Calculated properties

With r²SCAN, we obtain for rhombohedral Ba₃CaPt₈ (R3m, rhombohedral) a plasma frequency of 3.65 eV, a rms Fermi velocity of 4.41 ×10⁵ m/s, a resistivity times mean free path of 17.4 ×10⁻¹⁶ Ω m², a lowest plasma frequency of 3.55 eV, a highest plasma frequency of 3.84 eV and a resistivity times mean free path along best axis of 15.2 ×10⁻¹⁶ Ω m². Calculations on rhombohedral InGa₅B₂P₈ (R3m, rhombohedral) (+0.8% strain applied along the [0001] axis) with r²SCAN yield a lattice constant a of 3.735 Å, a lattice constant c of 74.76 Å, a density of 4.043 g/cm³, a mean distance to the nearest neighbour of 2.230 Å, a shortest distance from B to its first shell of neighbours of 1.963 Å and a longest distance from B to its first shell of neighbours of 1.964 Å. With r²SCAN, we obtain for the (110) surface of Hf4CN3 (Pm-3m) (ending in half a plane of Hf2N2 over Hf2CN) a surface energy of 2.46 J/m2. Calculations on Cm3AsS5Cl2 (Cc) with r²SCAN yield a sizes of spin moments (with spin-orbit coupling, Cm) of 6.54 μB and a net spin moment (with spin-orbit coupling) of 6.83 μB per formula unit. With r²SCAN+U, we obtain for monoclinic Sr₂FePtO₆ (P2₁/c, monoclinic) a rms displacement at 298 K (Sr, a) of 0.084 Å, a rms displacement at 298 K (Sr, b) of 0.087 Å, a rms displacement at 298 K (Sr, c) of 0.083 Å, a rms displacement at 298 K (Fe, a) of 0.066 Å, a rms displacement at 298 K (Fe, b) of 0.066 Å and a rms displacement at 298 K (Fe, c) of 0.065 Å. With r²SCAN+rVV10, we obtain for amorphous Sn73Al27 oxide (remark: a learned potential made the glass) an electronic dielectric constant of 3.98 and a static dielectric constant of 13.3. Calculations on Tl2Y2Te3S (P3m1) with r²SCAN+SOC yield a r2SCAN gap with the coupling of 0.71 eV. Calculations on NaMnO2 (Pmmn) with the RPA on the spins' coupling (on r²SCAN+U's orbitals) yield a lead of parallel spins by the RPA of -73 meV per magnetic atom. Calculations on orthorhombic Hf₂ZrAlN (Cmcm, orthorhombic) with r²SCAN yield an interband ε2 (3 eV) of 12 and an interband ε2 (5 eV) of 7.0. With r²SCAN+SOC, we obtain for α-tin monosulfide (remark: The undoped crystal's own electrons and holes change the coefficient by 10 μV/K or more up to 10¹⁸ per cm³ at 900 K, and the second set's often at heavier doping and lower temperature too. Those values hang on the gap, and on giving electrons and holes the same relaxation time. r2SCAN usually makes a gap too narrow. HSE06 gives these bands a gap of 1.17 eV) a undoped carriers of each sign (600 K) of 3.5e+15 per cm³ and a undoped carriers of each sign (900 K) of 1.7e+17 per cm³. With r²SCAN, we obtain for tetragonal Sr₂Ir₄InSb₃ (P4̄m2, tetragonal) a states at the Fermi level per eV per atom of its element (Sr 4d) of 0.42, a states at the Fermi level per eV per atom of its element (Ir 5d) of 0.51, a states at the Fermi level per eV per atom of its element (In 5s) of 0.042, a states at the Fermi level per eV per atom of its element (In 5p) of 0.41, a states at the Fermi level per eV per atom of its element (Sb 5s) of 0.024 and a states at the Fermi level per eV per atom of its element (Sb 5p) of 0.34. With r²SCAN+rVV10, we obtain for Rb2TaNiS4 (Fddd) an electron effective mass of 9.10 m_e.